DFT results

Hg2Zn5O7 in I-4m2, #119 / HSE12s+SOC / unit cell volume 367.6 Å³ / number of atoms in the cell 28
L12 VIr3 / DFT-r2SCAN / unit cell volume 55.57 Å³ / number of formula units Z 1
Mg2HgPb in Fm-3m, #225 / vdW-DF2 / unit cell volume 419.6 Å³ / number of formula units Z 4
SrPt3O4 in Pm-3n / DFT-r2SCAN / unit cell volume (Z = 2) 202.6 Å³ / volume per atom 12.66 Å³
Rb2ZrTi2O7 in P21/m, #11 / DFT-r2SCAN / unit cell volume 356.6 Å³ / number of formula units Z 2
CoNi2Si6 in I4/mmm, #139 / DFT-PBE / unit cell volume 236.0 Å³ / number of formula units Z 2 / volume per atom 13.11 Å³
Sn2PN3 in P21 / DFT (LDA) / unit cell volume (12 atoms) 158.1 Å³ / volume per atom 13.17 Å³
ordered Sc0.75In0.25N in P-3m1, #164 / DFT-r2SCAN / unit cell volume (72 atoms) 841.0 Å³
FeO(OH)·H2O in P1, #1 / r2SCAN+U+rVV10 / unit cell volume (14 atoms) 110.7 Å³
MnSi2 (manganese disilicide) in Fm-3m, #225 / DFT-PBEsol / unit cell volume (Z = 4) 161.4 Å³ / volume per atom 13.45 Å³
Bi6O8S in R-3, #148 / DFT-r2SCAN / unit cell volume (hexagonal axes, Z = 3) 841.1 Å³
SrZn2 in P6/mmm, #191 / DFT-PBEsol / unit cell volume (3 atoms) 72.25 Å³ / volume per atom 24.08 Å³
NiPt2Pd3Si3 in Amm2, #38 / DFT-r2SCAN / unit cell volume (Z = 2) 248.2 Å³
SnSiC in P-3m1 / PET-OMat-S (machine-learned potential) / unit cell volume (Z = 2) 109.1 Å³
BaSrRu2O6 in Amm2 / MACE-MPA-0 (machine-learned potential) / unit cell volume 263.8 Å³ / number of atoms in the cell 20 / volume per atom 13.19 Å³
Cr2N (dichromium nitride) in P-31m, #162 / DFT-PBEsol / unit cell volume (9 atoms) 84.15 Å³
Ta7Si in Pmmm, #47 / DFT-r2SCAN / unit cell volume (Z = 4) 558.4 Å³ / volume per atom 17.45 Å³
MgCu2I4 in I-42m, #121 / MACE-MPA-0+D3(BJ) (machine-learned potential) / unit cell volume (14 atoms) 436.4 Å³ / volume per atom 31.17 Å³
BaMgIn2Ga2 in P-3m1, #164 / DFT-PBEsol / unit cell volume 151.4 Å³ / number of formula units Z 1
SnSSe in Cm, #8 / PBE+D3(BJ) / unit cell volume (18 atoms) 432.5 Å³
CdSO4 (cadmium sulfate) in I41/a, #88 / DFT-r2SCAN / unit cell volume (Z = 4) 268.1 Å³
HfTaC2 in R-3m, #166 / DFT-r2SCAN / unit cell volume (hexagonal axes) 140.7 Å³ / number of formula units Z 3 / volume per atom 11.72 Å³
NaHSe (sodium hydrogen selenide) in R3m, #160 / DFT (LDA) / unit cell volume (hexagonal axes, Z = 3) 158.3 Å³
Ag6V2F9 in C2/c, #15 / DFT-r2SCAN / unit cell volume 956.1 Å³ / number of atoms in the cell 68